Computed values

r2SCAN with HSE06 band edges predicts that Li on Mg's site in Mg2GeO4 (Imma) (site 4e at 0 0.25 0.64, in the growth that favours it most) (remark: further charges may be stable) has a defect formation energy at the valence band maximum (q = 0) of 1.56 eV and a defect formation energy at the valence band maximum (q = -1) of 3.22 eV. r2SCAN+rVV10 with HSE06 band edges gives substitutional Mg on the Al site in Al2 As4 Sr3 (C2/c) (in the growth that favours it most) (remark: further charges may be stable) a defect formation energy at the valence band maximum (q = 0) of 0.85 eV and a defect formation energy at the valence band maximum (q = -1) of 0.87 eV. r2SCAN+rVV10 with HSE06 band edges gives substitutional Te on the Sb site in stibnite diantimony trisulfide (site 4c at 0.03 0.25 0.17, in the growth that favours it most) a defect formation energy at the valence band maximum (q = +1) of -0.51 eV, a defect formation energy at the valence band maximum (q = 0) of 0.67 eV and a defect formation energy at the valence band maximum (q = -1) of 1.56 eV. r2SCAN with HSE06 band edges predicts that a Ta-site vacancy in Ba5 O15 Ta4 (P-3m1) (site 2d at 1/3 2/3 0.9, in the growth that favours it most) (remark: further charges may be stable) has a defect formation energy at the valence band maximum (q = +1) of 4.64 eV, a defect formation energy at the valence band maximum (q = 0) of 5.33 eV, a defect formation energy at the valence band maximum (q = -1) of 6.77 eV, a defect formation energy at the valence band maximum (q = -2) of 8.09 eV, a defect formation energy at the valence band maximum (q = -3) of 10.13 eV and a defect formation energy at the valence band maximum (q = -5) of 12.39 eV. r2SCAN with HSE06 band edges gives a Sb-site vacancy in lapieite (CuNiSbS₃) (in the growth that favours it most) a defect formation energy at the valence band maximum (q = +1) of 1.86 eV, a defect formation energy at the valence band maximum (q = 0) of 2.56 eV, a defect formation energy at the valence band maximum (q = -1) of 2.63 eV, a defect formation energy at the valence band maximum (q = -2) of 3.31 eV and a defect formation energy at the valence band maximum (q = -3) of 4.42 eV. r2SCAN with HSE06 band edges predicts that substitutional Zn on the Li site in Ca2 Li4 Mg1 N6 Si2 (C2/m) (in the growth that favours it most) has a defect formation energy at the valence band maximum (q = +1) of -1.07 eV and a defect formation energy at the valence band maximum (q = -1) of 7.21 eV. r2SCAN+rVV10 with HSE06 band edges gives substitutional F on the Te site in Ag1 Te2 Y1 (P-42₁m) (in the growth that favours it most) (remark: further charges may be stable) a defect formation energy at the valence band maximum (q = +1) of 1.50 eV, a defect formation energy at the valence band maximum (q = 0) of 2.70 eV and a defect formation energy at the valence band maximum (q = -1) of 3.89 eV. r2SCAN+rVV10 with HSE06 band edges predicts that Al on Mg's site in Sr2MgBiSb (Cmc21) (in the growth that favours it most) has a defect formation energy at the valence band maximum (q = +1) of -0.28 eV, a defect formation energy at the valence band maximum (q = 0) of 0.89 eV and a defect formation energy at the valence band maximum (q = -1) of 2.39 eV. r2SCAN with HSE06 band edges predicts that an O-site vacancy in wolframite-type scandium orthotantalate (P2/c) (site 4g at 0.28 0.39 0.06, in the growth that favours it most) (remark: further charges may be stable) has a defect formation energy at the valence band maximum (q = +2) of -5.62 eV, a defect formation energy at the valence band maximum (q = +1) of -1.96 eV, a defect formation energy at the valence band maximum (q = 0) of 2.03 eV and a defect formation energy at the valence band maximum (q = -1) of 7.11 eV. r2SCAN with HSE06 band edges gives Al on Ho's site in HoAl3(BO3)4 (R32) (in the growth that favours it most) a defect formation energy at the valence band maximum (q = 0) of 1.93 eV, a defect formation energy at the valence band maximum (q = -1) of 8.03 eV and a defect formation energy at the valence band maximum (q = -2) of 14.77 eV. r2SCAN with HSE06 band edges gives a Ba-site vacancy in Ba5 O9 Pt2 (P321) (site 1a at 0 0 0, in the growth that favours it most) (remark: further charges may be stable) a defect formation energy at the valence band maximum (q = -1) of 2.22 eV and a defect formation energy at the valence band maximum (q = -2) of 3.18 eV. r2SCAN with HSE06 band edges predicts that Si on B's site in CuBSeS (Cc) (in the growth that favours it most) has a defect formation energy at the valence band maximum (q = +1) of 0.61 eV, a defect formation energy at the valence band maximum (q = 0) of 2.62 eV and a defect formation energy at the valence band maximum (q = -1) of 4.38 eV. r2SCAN with HSE06 band edges gives substitutional P on the Si site in chalcopyrite zinc silicon diarsenide (in the growth that favours it most) a defect formation energy at the valence band maximum (q = +1) of 0.30 eV, a defect formation energy at the valence band maximum (q = 0) of 1.53 eV, a defect formation energy at the valence band maximum (q = -1) of 2.98 eV, a defect formation energy at the valence band maximum (q = -2) of 4.98 eV and a defect formation energy at the valence band maximum (q = -3) of 7.15 eV. r2SCAN with HSE06 band edges predicts that substitutional Cl on the Se site in Bi1 Co1 Se1 (P2₁3) (in the growth that favours it most) has a defect formation energy at the valence band maximum (q = +1) of 0.60 eV and a defect formation energy at the valence band maximum (q = 0) of 1.39 eV. r2SCAN+rVV10 with HSE06 band edges gives F on Se's site in BaHgSe2 (Pmc21) (site 2b at 0.5 0.02 0.28, in the growth that favours it most) a defect formation energy at the valence band maximum (q = +1) of 0.27 eV, a defect formation energy at the valence band maximum (q = 0) of 1.56 eV and a defect formation energy at the valence band maximum (q = -1) of 2.40 eV. r2SCAN with HSE06 band edges gives substitutional vanadium on the Zn site in In1 P1 S1 Zn1 (R3m) (in the growth that favours it most) a defect formation energy at the valence band maximum (q = +1) of 0.34 eV, a defect formation energy at the valence band maximum (q = 0) of 1.10 eV and a defect formation energy at the valence band maximum (q = -1) of 3.26 eV. r2SCAN+rVV10 with HSE06 band edges gives substitutional Mn on the Cu site in Ag1 Al2 Cu1 Te4 (I-4) (in the growth that favours it most) a defect formation energy at the valence band maximum (q = -1) of 3.65 eV. r2SCAN+rVV10 with HSE06 band edges predicts that F on Se's site in CsSnSe3 (P-1) (site 2i at 0.34 0.21 0.95, in the growth that favours it most) (remark: further charges may be stable) has a defect formation energy at the valence band maximum (q = +1) of -0.24 eV and a defect formation energy at the valence band maximum (q = -1) of 2.81 eV. r2SCAN+rVV10 with HSE06 band edges predicts that substitutional Fe on the Bi site in bismuth tetrathiophosphate (Ibca) (site 8e at 0 0.25 0.11, in the growth that favours it most) (remark: further charges may be stable) has a defect formation energy at the valence band maximum (q = -3) of 7.40 eV. r2SCAN+rVV10 with HSE06 band edges predicts that Se vacancy in PbSe2 (Pa-3) (in the growth that favours it most) (remark: further charges may be stable; From another starting structure this defect rearranged the whole cell, so a lower form exists, its energies are upper limits, and its levels may be wrong) has a defect formation energy at the valence band maximum (q = 0) of 0.33 eV. r2SCAN with HSE06 band edges predicts that interstitial C in C3 Sc4 (I-43d) (in the growth that favours it most) (remark: further charges may be stable) has a defect formation energy at the valence band maximum (q = +3) of 2.71 eV, a defect formation energy at the valence band maximum (q = 0) of 1.74 eV, a defect formation energy at the valence band maximum (q = -1) of 1.74 eV and a defect formation energy at the valence band maximum (q = -2) of 1.89 eV. r2SCAN+rVV10 with HSE06 band edges gives an Ag-site vacancy in Ag1 In3 P2 Te2 (P-4m2) (in the growth that favours it most) a defect formation energy at the valence band maximum (q = 0) of 0.42 eV and a defect formation energy at the valence band maximum (q = -1) of 0.47 eV. r2SCAN with HSE06 band edges predicts that La on Ba's site in α-BaZn2As2 (Pnma) (in the growth that favours it most) (remark: further charges may be stable) has a defect formation energy at the valence band maximum (q = +1) of -0.03 eV and a defect formation energy at the valence band maximum (q = 0) of 0.74 eV. r2SCAN+rVV10 with HSE06 band edges predicts that substitutional In on the Cd site in Cd2 P3 Sb1 Sn2 (C2) (in the growth that favours it most) has a defect formation energy at the valence band maximum (q = +1) of -0.33 eV and a defect formation energy at the valence band maximum (q = 0) of 0.47 eV.